Simulation summary

| compound | space group | theory | remark | total magnetic moment [μB/formula unit] |
|---|---|---|---|---|
| TiCrSi | P-62m, no. 189 | r2SCAN | - | 1.28 |
| MnCoZn6 | Fm-3m, no. 225 | r2SCAN | another spin order may be lower | 4.35 |
| CaCuAs2O7 | P21/c, no. 14 | PBEsol | - | 0.00 |
| Na3CuSe2 | R-3c | r2SCAN+rVV10 | - | 0.00 |
| Nb3GaN | Cmcm | r2SCAN | - | 0.00 |
| Pb2TiNbO6 | P4/mmm, no. 123 | r2SCAN | doubtful; another spin order may be lower | 0.81 |
| cubic dirubidium selenide | - | r2SCAN+rVV10 | - | 0.00 |
| Ca4BiBr5 | C2/m, no. 12 | r2SCAN+rVV10 | - | 0.00 |
| SrAuPb | F-43m, no. 216 | r2SCAN | - | 0.00 |
| Bi25O24Cl27 | Pm, no. 6 | r2SCAN+rVV10 | - | 0.00 |
| FeCoGaGe | F-43m, no. 216 | r2SCAN | - | 0.00 |
| MnIr2 | Cmmm, no. 65 | PBEsol | other calculations of this phase find no net moment | 1.86 |